According to r2SCAN meta-GGA, triclinic Li₂NpMo₂O₁₀ [P-1] has a magnetic moment of 0.1 μB/atom.

At the r²SCAN+rVV10 level, In4AlS6 [Cc] shows an elastic shear modulus of 13.0 GPa, a tensile modulus of 34.8 GPa, a Poisson ratio of 0.33, a ρ_calc of 4.05 g/cm3, a bulk modulus under hydrostatic loading of 34.2 GPa and a universal anisotropy of 0.69.

According to r2SCAN meta-GGA, cubic NdPt₄In [F-43m] has a C11 of 224 GPa, a C12 of 143 GPa and a C44 of 65.0 GPa.

According to r2SCAN meta-GGA, orthorhombic Ba₂PdH₆ [Cmce] has an effective mass of electrons along the crystallographic c axis of 0.37 m₀, an electron effective mass m_e* along the b direction of 0.53 m₀ and a m_e*[100] of 0.81 m₀.

According to r2SCAN meta-GGA, tetragonal Mg₂IrAg₂ [I4/mmm] has an electron–phonon mass-enhancement parameter λ of 0.21, a proportion of the total e-ph coupling strength λ carried by the three lowest-lying branches of 41 %, a superconducting T_c of 0.00 K, a superconducting critical temperature T_c (anisotropic calculation) of 0.00 K, a Sommerfeld constant γ including the electron-phonon factor (1 + λ) of 3.9 mJ/(K² mol of formula units) and a DOS at E_F summed over both spin channels of 0.28 per eV per atom.

At the r²SCAN and r²SCAN+rVV10 level, rhombohedral RbLaS₂ [R-3m] shows a clamped-ion dielectric permittivity ε(∞) of 4.34, an ionic permittivity of 7.12, an index of refraction (n) of 2.08, a Δn of 0.234, an optical reflectivity at photon energies below E_g of 0.124 and an electronic contribution to the polarizability of 15.3 Å³ per formula unit.

According to r²SCAN+rVV10, a-AgGeTe (atomic ratio Ag:Ge:Te = 13:16:71) (remark: a learned potential made the glass) has a volumetric mass density of 6.090 g/cm3, a tensile modulus of 28.492 GPa, a mean coordination number ⟨r⟩ of 3.277, an average bond length of 2.803 Å and a formation energy E_f of 0.054 eV per atom.

At the HSE06 with r²SCAN's spin-orbit shift level, monolayer W₀.₅Mo₀.₅Te₂ stacked on monolayer PtSe₂ shows a calculated band gap E_g of PtSe₂ of 1.74 eV and a calculated band gap E_g of W0.5Mo0.5Te2 of 1.29 eV.